{"compound": "Ge₂MoSn", "space_group": "Pmc2₁", "method": "mBEEF", "electronic density of states near the Fermi level (within about 0.2 eV) [states/eV per atom]": 0.223}